{"compound": "Zr3PdPt2Zn3", "space_group": "P-62m", "method": "r2SCAN meta-GGA", "remark": "metallic, and in good metals electrons carry most of the heat", "B/G ratio": 3.23, "longitudinal sound velocity [km s⁻¹]": 4.57, "speed of sound (transverse waves) [km s⁻¹]": 2.14, "average sound speed v_avg [km s⁻¹]": 2.41, "TD [K]": 277, "minimal lattice thermal conductivity (k_min) [W m-1 K-1]": 0.74}
{"compound": "K2NaGaAs2", "space_group": "Ibam", "method": "r2SCAN+rVV10", "B/G ratio": 1.63, "longitudinal sound velocity [km s⁻¹]": 3.76, "speed of sound (transverse waves) [km s⁻¹]": 2.19, "average sound speed v_avg [km s⁻¹]": 2.43, "TD [K]": 241, "minimal lattice thermal conductivity (k_min) [W m-1 K-1]": 0.51}
{"compound": "Sc4Co3Zn", "space_group": "P4/mmm", "method": "r2SCAN meta-GGA", "remark": "metallic, and in good metals electrons carry most of the heat", "B/G ratio": 1.52, "longitudinal sound velocity [km s⁻¹]": 5.52, "speed of sound (transverse waves) [km s⁻¹]": 3.27, "average sound speed v_avg [km s⁻¹]": 3.62, "TD [K]": 424, "minimal lattice thermal conductivity (k_min) [W m-1 K-1]": 1.0}
{"compound": "Ba3Rh2O9", "space_group": "R-3c", "method": "r2SCAN meta-GGA", "B/G ratio": 2.26, "longitudinal sound velocity [km s⁻¹]": 4.49, "speed of sound (transverse waves) [km s⁻¹]": 2.37, "average sound speed v_avg [km s⁻¹]": 2.65, "TD [K]": 325, "minimal lattice thermal conductivity (k_min) [W m-1 K-1]": 0.87}
{"compound": "YAgTe2O8", "space_group": "I-4", "method": "r2SCAN meta-GGA", "B/G ratio": 3.03, "longitudinal sound velocity [km s⁻¹]": 4.85, "speed of sound (transverse waves) [km s⁻¹]": 2.32, "average sound speed v_avg [km s⁻¹]": 2.61, "TD [K]": 329, "minimal lattice thermal conductivity (k_min) [W m-1 K-1]": 0.95}
{"compound": "SrLa6Te8", "space_group": "Fm-3m", "method": "r2SCAN+rVV10", "remark": "metallic, and in good metals electrons carry most of the heat", "B/G ratio": 1.92, "longitudinal sound velocity [km s⁻¹]": 3.77, "speed of sound (transverse waves) [km s⁻¹]": 2.09, "average sound speed v_avg [km s⁻¹]": 2.33, "TD [K]": 210, "minimal lattice thermal conductivity (k_min) [W m-1 K-1]": 0.41}
{"compound": "CaPt3As", "space_group": "I4mm", "method": "r2SCAN meta-GGA", "remark": "metallic, and in good metals electrons carry most of the heat", "B/G ratio": 3.16, "longitudinal sound velocity [km s⁻¹]": 4.06, "speed of sound (transverse waves) [km s⁻¹]": 1.91, "average sound speed v_avg [km s⁻¹]": 2.15, "TD [K]": 243, "minimal lattice thermal conductivity (k_min) [W m-1 K-1]": 0.63}
{"compound": "Sc4NSe2S", "space_group": "P2/m", "method": "r2SCAN meta-GGA", "remark": "metallic, and in good metals electrons carry most of the heat", "B/G ratio": 1.46, "longitudinal sound velocity [km s⁻¹]": 6.73, "speed of sound (transverse waves) [km s⁻¹]": 4.03, "average sound speed v_avg [km s⁻¹]": 4.46, "TD [K]": 513, "minimal lattice thermal conductivity (k_min) [W m-1 K-1]": 1.2}